[HSE06] ScLaS2 (No. 123): formation energy from the elements = -2.01 eV atom⁻¹
[r2SCAN] VCo15Ni4 (P4/mmm): formation energy from the elements = 0.00 eV atom⁻¹
[r2SCAN+rVV10] La4GeAs2 (No. 122): formation energy from the elements = -1.36 eV atom⁻¹
[SevenNet-l3i5 (machine-learned potential)] Rh2MnYLa (No. 59): formation energy from the elements = -0.64 eV atom⁻¹
[r2SCAN+U+rVV10] FeCs3Cl5 (No. 140): formation energy from the elements = -1.96 eV atom⁻¹
[vdW-DF-C09] SnPbW2S8 (P1): formation energy from the elements = -0.53 eV atom⁻¹
[r2SCAN+rVV10] TiAg5S4 (No. 8): formation energy from the elements = -0.47 eV atom⁻¹
[HSE06] AlMgAsTe (No. 33): formation energy from the elements = -0.71 eV atom⁻¹
[r2SCAN+U] InNiTeO6 (No. 102): formation energy from the elements = -1.29 eV atom⁻¹
[r2SCAN] In3RhMgBa (No. 51): formation energy from the elements = -0.54 eV atom⁻¹
[r2SCAN] NaPO3 (No. 2): formation energy from the elements = -2.41 eV atom⁻¹; vs experiment: NaPO3 (phase not stated): formation enthalpy = -288.6 kcal/mol, or -2.503 eV/atom (298 K)
[r2SCAN] BeLiRbH4 (No. 11): formation energy from the elements = -0.35 eV atom⁻¹
[HSE06] Ir2Nb2SiGe (No. 187) (remark: doubtful: it includes the strain energy of another functional's geometry): formation energy from the elements = -0.80 eV atom⁻¹
[r2SCAN] Al3Pd2Rh (No. 123): formation energy from the elements = -0.97 eV atom⁻¹
[HSE06+D3(BJ)] MoW2S6 (No. 187) (remark: doubtful: it includes the strain energy of another functional's geometry): formation energy from the elements = -1.01 eV atom⁻¹
[r2SCAN] Au2Os2Hf3 (No. 146): formation energy from the elements = -0.50 eV atom⁻¹
[BEEF-vdW] Hf3Ge2 (No. 127): formation energy from the elements = -0.65 eV atom⁻¹
[vdW-DF-cx] InNbCl5 (Imma) (remark: doubtful: it includes the strain energy of another functional's geometry): formation energy from the elements = -1.30 eV atom⁻¹
[r2SCAN] YScZn6 (P4/mmm): formation energy from the elements = -0.30 eV atom⁻¹
[r2SCAN] AlNi8 (No. 139): formation energy from the elements = -0.17 eV atom⁻¹
[PBEsol] Pt3Ag2 (I4/mmm): formation energy from the elements = 0.01 eV atom⁻¹
[r2SCAN] LaMg2Cu2 (I4/mmm): formation energy from the elements = -0.13 eV atom⁻¹
[r2SCAN+rVV10] Pb2I3Br (No. 186): formation energy from the elements = -0.80 eV atom⁻¹
[PBEsol] NbW2TaP4 (No. 187): formation energy from the elements = -0.79 eV atom⁻¹
[r2SCAN] GaZnGeN3 (No. 4): formation energy from the elements = -0.42 eV atom⁻¹
[r2SCAN+rVV10] Ba3NSe (C2/c): formation energy from the elements = -1.23 eV atom⁻¹
[RPA@r2SCAN] ReWTa2P4 (No. 187): formation energy from the elements = -0.61 eV atom⁻¹
[r2SCAN+rVV10] NiCeNaSe3 (No. 11): formation energy from the elements = -1.31 eV atom⁻¹
[r2SCAN] MoPtPd (Imm2): formation energy from the elements = -0.26 eV atom⁻¹
[r2SCAN+U] Ni3La4O8 (No. 139): formation energy from the elements = -2.72 eV atom⁻¹
[PBEsol] LuMg3Te4 (No. 65): formation energy from the elements = -0.88 eV atom⁻¹
[r2SCAN] Pt6CoW (No. 12): formation energy from the elements = -0.21 eV atom⁻¹